Calculated properties

r2SCAN run on CeOsSi in P4/nmm finished: η of the EFG at Si = 0.00
r2SCAN run on HfPdPt₂ in P4/mmm finished: η of the EFG at Hf = 0.00, principal component of the electric field gradient at the palladium site = -6.67 ×10²¹ V/m², η of the EFG at Pd = 0.00
r2SCAN run on InAl3P4 in P-43m finished: η of the EFG at P = 0.00
r2SCAN run on WCrRuPt in Pmmm finished: η of the EFG at W = 0.67, principal component of the electric field gradient at the chromium site = -0.93 ×10²¹ V/m², η of the EFG at Cr = 0.04, absolute value of the nuclear quadrupole coupling constant of chromium = 3.37 MHz, highest-frequency Cr NQR line = 1.69 MHz
r2SCAN run on PdPt₂Ag in R3̄m finished: η of the EFG at Pd = 0.00, principal component of the electric field gradient at the silver site = -4.33 ×10²¹ V/m², η of the EFG at Ag = 0.00
r2SCAN run on Ba₂Sr₂In in I4/mmm finished: η of the EFG at Ba = 0.00, η of the EFG at Sr = 0.00, η of the EFG at In = 0.00
r2SCAN run on LaTiPt₂Cu in I4̄m2 finished: η of the EFG at Cu = 0.00, absolute value of the nuclear quadrupole coupling constant of copper = 13.7 MHz, highest-frequency Cu NQR line = 6.87 MHz
r2SCAN+rVV10 run on Mg3InSe4 in P-43m finished: η of the EFG at Se = 0.00